{"compound": "hexagonal La2YAlO6", "space_group": "P-6m2, no. 187", "method": "MACE-MPA-0 (machine-learned potential)", "cell volume V [Å³]": 154.9, "number of atoms in the cell": 10, "volume per atom [Å³]": 15.49}
{"compound": "triclinic La2Mo2O9", "space_group": "P1, no. 1", "method": "DFT (r2SCAN)", "conventional cell volume (Z = 2) [Å³]": 371.3}
{"compound": "trigonal SnPbSi", "space_group": "P-3m1, no. 164", "method": "DFT (r2SCAN)", "unit-cell volume (Z = 2) [Å³]": 190.3}
{"compound": "tetragonal TiCuSn4", "space_group": "P4/mcc, no. 124", "method": "DFT (PBEsol)", "cell volume V [Å³]": 246.3, "number of formula units Z": 2, "volume per atom [Å³]": 20.52}
{"compound": "orthorhombic Pb2Ge3Si3", "space_group": "Amm2, no. 38", "method": "DFT (r2SCAN)", "cell volume V [Å³]": 411.1, "number of formula units Z": 2, "volume per atom [Å³]": 25.69}
{"compound": "triclinic C4H12I6O4Ta2", "space_group": "P-1, no. 2", "method": "r2SCAN+D3(BJ)-ATM", "cell volume V [Å³]": 489.7, "number of atoms in the cell": 28}
{"compound": "tetragonal Lu4ScCd5", "space_group": "P4/mmm, no. 123", "method": "DFT (PBEsol)", "volume of the unit cell (10 atoms) [Å³]": 230.9}
{"compound": "trigonal RbSrSbCl6", "space_group": "P312, no. 149", "method": "AM05", "unit cell volume [Å³]": 331.6, "number of atoms in the cell": 9}
{"compound": "orthorhombic Nb2AlSiGe", "space_group": "Imm2, no. 44", "method": "hybrid DFT (HSE06)", "conventional cell volume (Z = 2) [Å³]": 158.4}
{"compound": "HfWS2Te2", "space_group": "P3m1", "method": "DFT (LDA)", "unit cell volume (6 atoms) [Å³]": 132.8}
{"compound": "Li2ZrF6", "space_group": "P-31m", "method": "rev-vdW-DF2", "unit cell volume [Å³]": 100.8, "number of formula units Z": 1}
{"compound": "rhombohedral Ge3Si11", "space_group": "R3m, no. 160", "method": "DFT (PBEsol)", "volume of the unit cell (hexagonal axes, 42 atoms) [Å³]": 863.3, "volume per atom [Å³]": 20.56}